formula  symmetry  theory  remark  result
orthorhombic TiFeLiO4  Imma  r2SCAN+U  -  cell volume V 296.5 Å³; number of atoms in the cell 28; volume per atom 10.59 Å³
hexagonal PdP  P6_3/mmc  r2SCAN meta-GGA  -  unit-cell volume (4 atoms) 62.24 Å³; volume per atom 15.56 Å³
hexagonal ordered MgTe0.5Se0.5  P-6m2  r2SCAN+rVV10  -  conventional cell volume 92.76 Å³; number of atoms in the cell 4
Na  Im-3m  revPBE  -  cell volume 78.64 Å³; number of atoms in the cell 2
monoclinic Al3ScO6  Cm  GGA-PBEsol  -  unit-cell volume (20 atoms) 207.3 Å³
monoclinic CaWO4 (calcium wolframate)  P2/c  r2SCAN meta-GGA  -  cell volume V (12 atoms) 152.6 Å³
tetragonal Al2RuB2  P4/mbm  r2SCAN meta-GGA  -  unit cell volume 103.1 Å³; number of atoms in the cell 10
tetragonal CuPd2Hf  I4/mmm  r2SCAN meta-GGA  -  conventional cell volume (8 atoms) 121.7 Å³
rhombohedral AlGe14Si  R3m  r2SCAN meta-GGA  -  unit-cell volume (hexagonal axes, Z = 3) 1094 Å³; volume per atom 22.80 Å³
monoclinic PtPdGeSi  Pm  GGA-PBE  -  unit-cell volume 255.9 Å³; number of formula units Z 4; volume per atom 15.99 Å³
CaZrNi4Ge4  C2/m  PET-OMat-S (machine-learned potential)  -  unit cell volume (Z = 2) 314.3 Å³
monoclinic V4Ba2Te3O18  C2/c  B3LYP  it relaxed far from the starting structure  unit-cell volume 1817 Å³; number of atoms in the cell 108